Calculated properties

According to r2SCAN with HSE06 band edges, a Mg substitutional on Al (Mg(Al)) in InAlN2 (space group Pmc21, no. 26) (in equilibrium with the phases into which the crystal would decompose) (remark: further charges may be stable) has a formation energy with Fermi level at valence band top (charge 0) of 1.79 eV and a formation energy with Fermi level at valence band top (charge -1) of 2.21 eV.
According to r2SCAN with HSE06 band edges, a La substitutional on Ca (La(Ca)) in Ca11Al14O32 (space group C2, no. 5) (site 4c at 0.13 0.36 0.39, in the growth that favours it most) (remark: further charges may be stable) has a formation energy with Fermi level at valence band top (charge +1) of -3.65 eV.
At the r2SCAN+rVV10 with HSE06 band edges level, a N substitutional on Se (N(Se)) in MgCd2Se2S (space group Cmc21, no. 36) (in the growth that favours it most) (remark: further charges may be stable) shows a formation energy with Fermi level at valence band top (charge 0) of 3.40 eV and a formation energy with Fermi level at valence band top (charge -1) of 4.02 eV.
According to r2SCAN+rVV10 with HSE06 band edges, Tm on In's site in InGa2As3 (space group Cc) (in the growth that favours it most) has a formation energy with Fermi level at valence band top (charge 0) of 2.06 eV.